Computed values

compound & symmetry & method & result \\
\hline
monoclinic Sr-Rh-Cu-Zn compound Sr$_{2}$RhCu$_{6}$Zn & C2/m & r2SCAN & unscreened free-carrier plasma energy ħω_p 3.37 eV; smallest principal value of unscreened ħω_p 2.50 eV; lowest-energy plasmon 9.42 eV; plasmonic figure of merit −ε′/ε″ at 633 nm 0.31; solar absorptance of an opaque sample 39 %; visible light transmission (VLT) through a 10 nm film 28 % \\
tetragonal Y-Cu-Al compound YCu$_{8}$Al$_{4}$ & I4/mmm & r2SCAN & unscreened free-carrier plasma energy ħω_p 4.81 eV; smallest principal value of unscreened ħω_p 4.68 eV; lowest-energy plasmon 14.92 eV; plasmonic figure of merit −ε′/ε″ at 633 nm 0.72; solar absorptance of an opaque sample 32 %; visible light transmission (VLT) through a 10 nm film 31 % \\
cubic Ti-Co-Ir-In compound TiCoIrIn & F$\bar{4}$3m & r2SCAN & unscreened free-carrier plasma energy ħω_p 3.17 eV; lowest-energy plasmon 14.32 eV; solar absorptance of an opaque sample 50 %; visible light transmission (VLT) through a 10 nm film 17 %; ⟨ε$_{2}$^inter⟩ (800–2500 nm) 18 \\
rhombohedral Sr-Ir-Cu-Ga compound SrIr$_{2}$CuGa$_{4}$ & R$\bar{3}$m & r2SCAN & unscreened free-carrier plasma energy ħω_p 4.88 eV; smallest principal value of unscreened ħω_p 2.19 eV; lowest-energy plasmon 14.51 eV; plasmonic figure of merit −ε′/ε″ at 633 nm 0.45; solar absorptance of an opaque sample 38 %; visible light transmission (VLT) through a 10 nm film 34 % \\
tetragonal strontium cobalt iridium phosphide SrCoIrP$_{2}$ & I$\bar{4}$m2 & r2SCAN & unscreened free-carrier plasma energy ħω_p 4.25 eV; lowest-energy plasmon 17.61 eV; solar absorptance of an opaque sample 50 %; visible light transmission (VLT) through a 10 nm film 38 %; width of the photon-energy range with hyperbolic dispersion 0.00 eV; ⟨ε$_{2}$^inter⟩ (800–2500 nm) 18 \\
Ca4ZnIn3 & P4/mmm & r2SCAN & unscreened free-carrier plasma energy ħω_p 5.71 eV; smallest principal value of unscreened ħω_p 4.94 eV; lowest-energy plasmon 11.48 eV; plasmonic figure of merit −ε′/ε″ at 633 nm 0.62; solar absorptance of an opaque sample 32 %; visible light transmission (VLT) through a 10 nm film 35 % \\
orthorhombic Ta-Nb-Ru-Pt compound TaNbRuPt & Pmmm & r2SCAN & unscreened free-carrier plasma energy ħω_p 7.10 eV; smallest principal value of unscreened ħω_p 6.93 eV; lowest-energy plasmon 13.45 eV; solar absorptance of an opaque sample 36 %; visible light transmission (VLT) through a 10 nm film 14 %; width of the photon-energy range with hyperbolic dispersion 0.00 eV \\
tetragonal Sc-Cu-In compound ScCuIn$_{5}$ & P4/mmm & r2SCAN & unscreened free-carrier plasma energy ħω_p 5.73 eV; smallest principal value of unscreened ħω_p 5.49 eV; lowest-energy plasmon 11.94 eV; plasmonic figure of merit −ε′/ε″ at 633 nm 0.40; solar absorptance of an opaque sample 30 %; visible light transmission (VLT) through a 10 nm film 16 % \\
tetragonal Ba-In-Ga compound BaIn$_{3}$Ga & I4mm & r2SCAN & unscreened free-carrier plasma energy ħω_p 3.96 eV; smallest principal value of unscreened ħω_p 2.70 eV; lowest-energy plasmon 10.92 eV; plasmonic figure of merit −ε′/ε″ at 633 nm 0.02; solar absorptance of an opaque sample 37 %; visible light transmission (VLT) through a 10 nm film 15 % \\
tetragonal europium nickel hydride Eu$_{2}$NiH$_{6}$ & I4/mmm & r2SCAN & unscreened free-carrier plasma energy ħω_p 2.91 eV; smallest principal value of unscreened ħω_p 1.37 eV; lowest-energy plasmon 1.86 eV; spectral width of the transmission window above the plasmon 0.00 eV; solar absorptance of an opaque sample 61 %; visible light transmission (VLT) through a 10 nm film 79 % \\
monoclinic calcium gold germanide Ca$_{2}$AuGe$_{2}$ & C2/m & r2SCAN & unscreened free-carrier plasma energy ħω_p 3.21 eV; smallest principal value of unscreened ħω_p 2.15 eV; lowest-energy plasmon 13.19 eV; solar absorptance of an opaque sample 55 %; visible light transmission (VLT) through a 10 nm film 27 %; width of the photon-energy range with hyperbolic dispersion 0.12 eV \\
cubic lanthanum platinum germanide LaPt$_{4}$Ge$_{12}$ & Im$\bar{3}$ & r2SCAN & unscreened free-carrier plasma energy ħω_p 3.57 eV; lowest-energy plasmon 17.47 eV; solar absorptance of an opaque sample 40 %; visible light transmission (VLT) through a 10 nm film 24 %; ⟨ε$_{2}$^inter⟩ (800–2500 nm) 49 \\